DFT results

| formula | symmetry | system | functional | remark | result |
|---|---|---|---|---|---|
| Hf2ZrFe3 | P4/mmm | - | r2SCAN | - | states at Fermi level with spin-orbit coupling 0.32 per eV per atom; cohesive energy with spin-orbit coupling 5.34 eV/atom |
| Sb0.56Te0.44 glass | - | - | r2SCAN+rVV10 | a learned potential made the glass | harmonic heat capacity (500 K) 0.199 J/(g K); harmonic heat capacity (600 K) 0.200 J/(g K) |
| SrCuYSe3 | P2_1/m | - | r2SCAN | without LO-TO splitting | highest zone-center phonon 211 cm⁻¹ |
| Zn2GaPN4 | I-4 | CB electrons | HSE06+SOC | - | Seebeck coefficient at 900 K (doping 1e+18 per cm³) -488 μV/K; Seebeck coefficient at 900 K (doping 1e+19 per cm³) -293 μV/K; Seebeck coefficient at 900 K (doping 1e+20 per cm³) -122 μV/K |
| Al5As4Sb | R3m | - | PBEsol | - | electron effective mass 0.32 electron masses |
| SrRh2Ga2B | P4/mmm | - | r2SCAN | - | magnetic moment 0.06 μB per atom |
| V18Cu2NiP3 | P3 | - | r2SCAN | - | volume 12.5 Å³ per atom |
| Fe7Al(001) surface | I4/mmm | - | r2SCAN | on the Fe side of (001), next to Fe | barrier to splitting adsorbed N2 in r2SCAN 1.25 eV; barrier to splitting gaseous N2 in r2SCAN 0.58 eV; energy of N2's fragments side by side in r2SCAN -2.23 eV; transition-state energy for splitting N2 in r2SCAN 0.578 eV |
| AgNiS2 | R-3m | - | r2SCAN | - | interband ε2 (3 eV) 7.8; interband ε2 (5 eV) 6.4 |
| Sb2TeSe2 | R3m | electrons | r2SCAN+SOC | The undoped crystal's own electrons and holes change the coefficient by 10 μV/K or more up to 10¹⁹ per cm³ at 600 K and up to 10¹⁹ at 900 K, and the second set's often at heavier doping and lower temperature too. Those values, of which some even have their sign reversed, hang on the gap, and on giving electrons and holes the same relaxation time. r2SCAN usually makes a gap too narrow. HSE06 gives these bands a gap of 0.32 eV | Seebeck coefficient at 900 K (doping 1e+18 per cm³) 36 μV/K; Seebeck coefficient at 900 K (doping 1e+19 per cm³) -71 μV/K; Seebeck coefficient at 900 K (doping 1e+20 per cm³) -168 μV/K |
| NbRuNiAl | I-4m2 | at 4 GPa | PBEsol | - | density of states within about 0.2 eV of the Fermi level 0.647 states/eV per atom; mean Fermi velocity 2.352 10⁵ m/s |
| FeCo5(110) surface | P4/mmm | 6.9 Å thick film | PBEsol | - | density of states within about 0.2 eV of the Fermi level 1.209 states/eV per atom; spin polarisation near the Fermi level -70.23 %; largest spin moment on one atom 2.909 μB |
| ZrTiIr4Cu2 | P4/mmm | SL with (m, n) = (1, 1) | PET-OMat-S (machine-learned potential) | - | elastic constant C44 120.7 GPa; Poisson's ratio (Hill average) 0.306; longitudinal speed of sound in a polycrystal 4.875 km/s; transverse speed of sound in a polycrystal 2.575 km/s; elastic Debye temperature 350.2 K |
| BaInF5 | C2/c | - | r2SCAN | - | elastic constant (C44) 24.2 GPa; elastic constant (C55) 37.7 GPa; elastic constant (C66) 9.7 GPa; elastic constant (C15) 40.0 GPa; elastic constant (C25) -15.2 GPa; elastic constant (C35) -19.0 GPa |
| C20H13IO2S | P-1 | - | r2SCAN+SOC | - | r2SCAN gap with the coupling 2.96 eV |
| SrS2O6 | - | substitutional Cl on the S site in a sheet, doped with 12.5% chlorine | HISS | doubtful | electron affinity 4.22 eV |
| CoMoF6 | R-3 | - | r2SCAN+U | - | computed band gap 1.55 eV |
| Cr2V2OF6 | Fd-3m | - | r2SCAN+U shifted to the HSE06 gap | - | direct absorption at 589 nm 0.00 per μm; efficiency of an ideal solar cell 0.5 μm thick by direct absorption 10.8 % |
| AgCuSc2Te4 | R3m | temperature: 900, bands: hse06, carriers: electrons, doping: 19 | r2SCAN's bands fitted to HSE06's (with spin-orbit coupling) | - | band gap of the bands used, in HSE06 with spin-orbit coupling 0.69 eV |
| Pb2Zr3O8 | C2/m | - | PBEsol | - | hole mass (harmonic mean over directions) 0.786 m_e |
| FePt2Ni | - | (100) film, about 9 Å thick, with Ru for the outermost Fe | PBEsol | - | work function 5.32 eV |
| CaPd2Sb2 | I4/mmm | - | r2SCAN | - | interband ε2 (3 eV) 12; interband ε2 (5 eV) 6.1 |
| YAl2Si2 | P-3m1 | - | r2SCAN | - | bulk modulus 83 GPa |
| C16H6CuN8 | P-1 | - | r2SCAN+rVV10 | - | elastic constant (C44) 6.9 GPa; elastic constant (C55) 6.9 GPa; elastic constant (C66) 9.1 GPa; elastic constant (C14) 0.6 GPa; elastic constant (C15) -1.6 GPa; elastic constant (C16) 1.3 GPa |